monoclinic AuCs6I2Br3 (space group C2/m, no. 12) by r2SCAN+rVV10 => volume 50 Å³ per atom
monoclinic Mg6In2Ga intermetallic (space group C2/m, no. 12) by r²SCAN => volume 22 Å³ per atom
monoclinic ordered HfSe0.5Te0.25S1.25 (space group Cm, no. 8) by rVV10 => bulk modulus 34 GPa
ErAs (space group Fm-3m), holes by r2SCAN+SOC (remark: The undoped crystal's own electrons and holes change the coefficient by 10 μV/K or more up to 10²⁰ per cm³ at 300 K, up to 10²¹ at 600 K and up to 10²¹ at 900 K, and the second set's often at heavier doping and lower temperature too. Those values, of which some even have their sign reversed, hang on the overlap, and on giving electrons and holes the same relaxation time. r2SCAN can close a real gap. In the DFT code and without spin-orbit coupling, HSE06 gives these bands no gap) => Seebeck coefficient at 600 K (doping 1e+18 per cm³) -14 μV/K, Seebeck coefficient at 600 K (doping 1e+19 per cm³) -14 μV/K, Seebeck coefficient at 600 K (doping 1e+20 per cm³) -12 μV/K, Seebeck coefficient at 600 K (doping 1e+21 per cm³) 19 μV/K
tetragonal lanthanum silver oxysulfide (space group P4/nmm, no. 129), (102) surface, terminated by AgO over S, from the bulk band edges by HSE => surface electron affinity 2.8 eV
cubic LaAu4Sn12 intermetallic (space group Im-3, no. 204) by r²SCAN => bulk modulus 73 GPa
CsLa2CuSe4 (space group Cmcm) by r2SCAN+rVV10 shifted to the HSE06 gap => refractive index at 589 nm (along a) 2.67, refractive index at 589 nm (along b) 2.56, refractive index at 589 nm (along c) 2.76
monoclinic ordered In0.3Ga0.5Al0.2As0.2Sb0.8 (space group Pm, no. 6) by DFT-LDA => theoretical band gap 0.0 eV
monoclinic barium orthogermanate (space group P2_1/c, no. 14) by r²SCAN => electronic permittivity 3.45, ionic permittivity 13.2, refractive index 1.86, birefringence 0.045, reflectance below the gap 0.090, electronic polarisability 12.8 Å³ per formula unit [experimental value: Ba2GeO4 (orthorhombic, Pnma): refractive index 1.87 (at 589 nm, greatest principal value)]
tetragonal SrB2C2 (space group I4/mcm, no. 140) by HSE => energy of formation -0.3 eV per atom
orthorhombic CaLaIrCu intermetallic (space group Amm2, no. 38) by BLYP => density of states within about 0.2 eV of the Fermi level 0.572 states/eV per atom, mean Fermi velocity 4.028 10⁵ m/s
Ba6IrO (space group P-31m) by SevenNet-l3i5 (machine-learned potential) (remark: without LO-TO splitting) => top optical phonon 211 cm⁻¹
rhombohedral potassium lanthanum cerium sulfide (K4LaCe3S8) (space group R-3m, no. 166) by HSE => theoretical band gap 3.0 eV
tetragonal ordered BaPt2Sb1.5As0.5 (space group P-4m2, no. 115) by r²SCAN => states at Fermi level with spin-orbit coupling 0.57 per eV per atom
tetragonal Ca2YCu2 intermetallic (space group P4/mbm, no. 127) by r²SCAN => width of hyperbolic range 0.00 eV, mean interband ε2 from 800 to 2500 nm 38
rhombohedral ordered Mg0.25Cd0.75S0.5Se0.5 (space group R3m, no. 160) by GGA-PBEsol => bulk modulus 55 GPa
tetragonal Sc3Pd2Ga intermetallic (space group P4/mmm, no. 123) by GGA-PBEsol => Drude plasma energy (mean over directions) 4.293 eV, Drude plasma energy (in the basal plane) 4.721 eV, Drude plasma energy (along c) 3.273 eV, resistivity times mean free path, ρλ (mean over directions) 13.42 10⁻¹⁶ Ω m², resistivity times mean free path, ρλ (in the basal plane) 11.32 10⁻¹⁶ Ω m², resistivity times mean free path, ρλ (along c) 21.34 10⁻¹⁶ Ω m²
C14H34B18CoOS4 (space group P1) by r2SCAN+rVV10 => nearest neighbours (H–O) 0.96 Å, nearest neighbours (H–C) 1.08 Å, nearest neighbours (H–B) 1.18 Å, nearest neighbours (C–C) 1.36 Å, nearest neighbours (B–O) 1.41 Å, nearest neighbours (C–S) 1.72 Å
monoclinic LaCu11Ga intermetallic (space group C2/m, no. 12) by r²SCAN => colour CIELAB (L*) 83, colour CIELAB (a*) 5, colour CIELAB (b*) 6, colour CIELAB (C*) 8
tetragonal magnesium boron nitride (space group P4/mmm, no. 123) by vdW-DF3-opt1 => theoretical band gap 0.2 eV
monolayer molybdenum diselenide on a tantalum nitride (100) electrode by r2SCAN+rVV10 => spacing 2.786 Å, work function of the contact 3.137 eV, change of vacuum level on adding the sheet 1.166 eV
orthorhombic InY2SbO7 (space group Imma, no. 74) by r²SCAN => bulk over shear modulus 1.88, longitudinal sound speed 7.02 km/s, transverse sound speed 3.92 km/s, mean sound speed 4.36 km/s, Debye temperature 554 K, minimum lattice thermal conductivity 1.5 W/(m K)
orthorhombic Ba4Ag intermetallic (space group Fdd2, no. 43) by r²SCAN => states at the Fermi level 0.78 per eV per atom
tetragonal zirconium tin antimonide (ZrSnSb) (space group P4/nmm, no. 129) by r²SCAN => interband ε2 (3 eV) 22, interband ε2 (5 eV) 12
pyrochlore-type scandium disilicate, neutral Si vacancy, Si-rich by r²SCAN => change of net moment 0.0 μB
Ba5P8 (space group C2/m) by r2SCAN+rVV10 => hole mass (at 3° from a) 0.47 m_e, hole mass (at 3° from the normal to the ab plane) 1.4 m_e, hole mass (along b) 1.7 m_e
rhombohedral cadmium cyanamide (01-12) with a hexagonal chromium antimonide (0001) overlayer by r2SCAN+rVV10 with HSE06 band edges (remark: this method failed a lab check: a barrier's change between two metals on one substrate) => electron barrier 1.50 eV, hole barrier 2.10 eV
Zn2GaSn (space group Pmma) by DFT-LDA (remark: doubtful: it includes the strain energy of another functional's geometry) => energy of formation 0.1 eV per atom
cubic hafnium rhodium boride (HfRh3B) (space group Pm-3m, no. 221) by GGA-PBEsol => volume 14 Å³ per atom
CaNbSi2O7 (space group C2) by r2SCAN and HSE06 => highest polar longitudinal frequency 1101 cm-1
CuMgSnS4 (space group Imma) by HSE => sizes of the largest moments within atomic spheres (Cu) 0.46 μB
hexagonal praseodymium cadmium antimonide (Pr2Cd3Sb4) (space group P6_3mc, no. 186) by r2SCAN+rVV10 => density 6.55 g/cm³, energy above competing phases 23 meV/atom, states at Fermi level 0.14 per eV per atom